{"formula": "Hg3Pb2Se2Te3", "sg": "C2/m", "xc": "PET-OMat-S (machine-learned potential)", "lowest zone-center optical phonon frequency (negative if imaginary) [cm^-1]": -34.73}
{"formula": "Al2B3N5", "sg": "Imm2", "xc": "GGA-PBEsol", "lowest zone-center optical phonon frequency (negative if imaginary) [cm^-1]": 244.4, "Tr(κL)/3 at 300 K [W/m·K]": 105.0, "isotopically pure lattice thermal conductivity κ_pure at 300 K, averaged over x, y and z [W/m·K]": 108.9}
{"formula": "CrZnF6", "sg": "R-3", "xc": "LDA+U", "remark": "doubtful: it relaxed to a cell whose proportions differ from the given one's by over 8%", "lowest zone-center optical phonon frequency (negative if imaginary) [cm^-1]": 150.2}
{"formula": "SnCoCe3", "sg": "Pm-3m", "xc": "GGA-PBEsol", "lowest zone-center optical phonon frequency (negative if imaginary) [cm^-1]": 56.85}
{"formula": "Ni2Ge", "sg": "P63/mmc", "case": "+0.5% biaxial strain in the (11-20) plane", "xc": "PET-OMat-S (machine-learned potential)", "lowest zone-center optical phonon frequency (negative if imaginary) [cm^-1]": 90.68}
{"formula": "C3S", "sg": "P-43m", "xc": "DFT-LDA", "lowest zone-center optical phonon frequency (negative if imaginary) [cm^-1]": 141.5, "one-third of the trace of the high-frequency dielectric tensor": 3.398, "n∞ (orientational average)": 1.843, "birefringence Δn (ne − no)": 0.000, "measured": "Ca3SiO5 (alite): refractive index = 1.718 (at 589 nm); Ca3SiO5 (hatrurite, R3m): size of the birefringence = 0.006 (at 589 nm, approximate value, natural mineral)"}
{"formula": "Rh2AsBi", "sg": "P2_1/c", "xc": "PET-OMat-S (machine-learned potential)", "lowest zone-center optical phonon frequency (negative if imaginary) [cm^-1]": 54.58}
{"formula": "Sn4GeSe5", "sg": "I4", "xc": "SevenNet-l3i5 (machine-learned potential)", "lowest zone-center optical phonon frequency (negative if imaginary) [cm^-1]": -38.02}